Computed values

At the r2SCAN+U+rVV10 level, CuCdBr4 (P21/c) shows a number of electrons in occupied 3d states per Cu atom of 9.5, a DOS-weighted average of E − E$_{VBM}$ over occupied Cu 3d states of -3.32 eV, a number of electrons in occupied 4d states per Cd atom of 10, a DOS-weighted average of E − E$_{VBM}$ over occupied Cd 4d states of -7.40 eV, a number of electrons in occupied 4p states per Br atom of 5.5 and a DOS-weighted average of E − E$_{VBM}$ over occupied Br 4p states of -1.90 eV.

According to r2SCAN+rVV10, Ra2P7I (P21/m) has a formation energy relative to the convex hull of 0.0 meV atom⁻¹, an energy of cohesion of 3.81 eV atom⁻¹, a mass per unit volume of 4.72 g cm⁻³ and a formation enthalpy with spin-orbit coupling of -0.843 eV atom⁻¹.

At the r2SCAN shifted to the HSE06 gap level, CrAsSe (Pca2$_1$, no. 29) shows an index of refraction along a at a wavelength of 589 nm of 4.85, a RI at 589 nm (along b) of 4.98 and a refractive index along the c axis at 589 nm of 4.77.

At the r2SCAN+rVV10 level, NaBi(IO$_3$)$_4$ (Cc, no. 9) shows a formation energy of -0.71 eV atom⁻¹.

According to r²SCAN, Al2SiO5 (Pm) has an average volume of aluminum atoms by Bader partitioning of 3.4 Å3, an average volume of silicon atoms by Bader partitioning of 2.8 Å3 and an average volume of oxygen atoms by Bader partitioning of 15.3 Å3.

At the r2SCAN+rVV10 level, hexagonal LaZn$_5$(10-10) on a cubic TaN(100) substrate, lattice match 2 shows a work of separation W$_{sep}$ of 1.74 J/m², a shortest nearest-neighbor distance across the interface of 2.55 Å and a work function of LaZn$_5$ minus that of TaN of -0.0547 eV.

According to r2SCAN+rVV10, amorphous Si$_{0.91}$B$_{0.09}$O$_{1.327}$N$_{0.419}$ (remark: a learned potential made the glass) has a harmonic specific heat at 100 K of 0.234 J g⁻¹ K⁻¹, a harmonic specific heat at 150 K of 0.386 J g⁻¹ K⁻¹, a harmonic specific heat at 200 K of 0.519 J g⁻¹ K⁻¹, a harmonic specific heat at 250 K of 0.634 J g⁻¹ K⁻¹, a harmonic specific heat at 300 K of 0.731 J g⁻¹ K⁻¹ and a harmonic specific heat at 400 K of 0.881 J g⁻¹ K⁻¹.

At the r²SCAN level, Sm3Si2O6Cl5 (C2/m) (remark: has imaginary modes) shows a most negative phonon frequency of -99 cm^-1, a frequency of the highest phonon mode of 1141 cm^-1 and a highest zone-center longitudinal optical phonon frequency of 1141 cm^-1.

According to r2SCAN+rVV10, trigonal Na2UBr6 (P-31m) has a shortest U–Br distance of 2.79 Å and a shortest Na–Br distance of 2.94 Å.

At the r²SCAN level, MgNbRh$_2$ (Fm-3m, no. 225) shows an unscreened plasma energy of the conduction electrons of 3.58 eV, a lowest plasmon energy ħω_pl of 13.11 eV, a solar absorptivity of the opaque material of 45 %, a light transmittance τ$_v$ of a 10 nm layer of 24 % and a mean imaginary part of the interband dielectric function from 800 to 2500 nm of 42.

According to r²SCAN, TmCuSb$_2$ (P4/nmm, no. 129) has a volume-normalized absorption cross section of a small nanosphere in water (400–700 nm) of 12 μm²/μm³ and a volume-normalized absorption cross section of a small nanosphere in water (700–1350 nm) of 6.0 μm²/μm³.

According to r²SCAN, LuTaRu$_4$Sn$_2$ (P4/mmm, no. 123) has a total magnetic moment per atom of 0.00 μB/atom.

According to r²SCAN, Ca$_5$ZnPb$_3$ (P6$_3$/mcm, no. 193) has a Re(ε) at 633 nm of -0.49 and an Im(ε) at 633 nm of 18.

At the r²SCAN level, a-Al$_2$O$_3$ with a crystalline Re overlayer, with 4.5 interfacial O atoms per nm² (remark: a learned potential made the glass) shows a work function of the separated electrode of 5.262 eV and an unrelaxed W$_{ad}$ of 1.344 J/m².

According to HSEsol, V$_2$MoGe$_2$ (P4/mbm, no. 127) has a cell volume per atom of 13.8 Å³ per atom.

At the r2SCAN+U level, schafarzikite-type MnSb$_2$O$_4$ (at 600 K) shows a frequency at 50% cumulative lattice thermal conductivity for 100 nm grains of 51 cm^-1 and a frequency at 90% cumulative lattice thermal conductivity for 100 nm grains of 304 cm^-1.